Computed values

Crystal & Space group & Theory & Remark & Result \\
\hline
bcc niobium & - & LDA & - & cell volume 33.98 Å³; number of atoms in the cell 2 \\
beta-H2CdO2 & - & PBE+D3(BJ) & - & unit cell volume 50.10 Å³; number of atoms in the cell 5; volume per atom 10.02 Å³ \\
SnInSiAs & R3m & r2SCAN+rVV10 & - & conventional cell volume (hexagonal axes) 331.4 Å³; number of formula units Z 3 \\
Ca3EuZr4O12 & Pm & r²SCAN & - & cell volume 262.0 Å³; number of formula units Z 1 \\
Mg4Se3S & P63mc & r²SCAN & - & volume of the conventional unit cell 403.8 Å³; number of formula units Z 2 \\
GaAlBi2O6 & R3 & SevenNet-l3i5+D3(BJ) (machine-learned potential) & - & cell volume (hexagonal axes) 346.1 Å³; number of formula units Z 3 \\
AlGaCaS4 & Cmcm & TM & doubtful: the cell isn't fully relaxed & unit cell volume (Z = 4) 629.8 Å³ \\
ZrBr2 (zirconium dibromide) & P-1 & r2SCAN+rVV10 & - & unit-cell volume (18 atoms) 495.9 Å³ \\